Ba3Au (space group Immm) was studied in r2SCAN, where its net magnetic moment equals 0.00 μB/formula unit.

Within r2SCAN, LiYMg2Sn2 (space group P-3m1) is found to have a magnetic moment per formula unit of 0.00 μB.

Within r2SCAN, Ba2HfZrO6 (space group R-3m) is found to have a total spin moment of 0.00 μB/formula unit.

Within HSE06, MgZrN2 (space group P3m1) is found to have a M_tot of 0.00 μB per formula unit.

ScTaW2C4 (space group Pnma) was studied in r2SCAN, where its net magnetic moment per f.u. equals 0.00 Bohr magnetons.

Within r2SCAN+D4, Hg3ZnCl4 (space group P-1) is found to have a net moment of 0.00 μB/formula unit.

alpha-LiAlH4 (space group P21/c) was studied in r2SCAN, where its net magnetic moment equals 0.00 μB/formula unit.

Within r2SCAN+rVV10, NaLuO2 (space group R-3m) is found to have a magnetic moment of 0.00 μB/formula unit.

Within r2SCAN, RhPdZn2 (space group P4/mmm) is found to have a net moment of 0.00 μB/formula unit.

Within r2SCAN+rVV10, TeF6 (space group Pnma) is found to have a total magnetic moment per formula unit of 0.00 μB.

Within r2SCAN, LuFe6Sn6 (space group P6/mmm) is found to have a total magnetic moment of 0.00 μB/formula unit.

Within r2SCAN+rVV10, La3Bi2Se3 (space group I4/mmm) is found to have a magnetic moment per formula unit of 0.00 μB.

Mn2FeCoHfZrSi4 (space group P2) was studied in HSE06 (remark: another spin order may be lower), where its total magnetic moment equals 11.07 μB/formula unit.

Within r2SCAN+U, Cs3TlNi2F9 (space group P-3m1) is found to have a total magnetic moment of 0.00 μB/formula unit.

NbSe3 (niobium triselenide) (space group P2_1/m) was studied in vdW-DF-cx, where its net moment per formula unit equals 0.00 μB.

FeAu6HgBi4Sb12 (space group R-3) was studied in r2SCAN, where its total spin moment equals 0.00 μB/formula unit.